PBEsol+DMFT gives MgYCo4 in F-43m a Sommerfeld parameter γ of 76.26 mJ/(mol K²).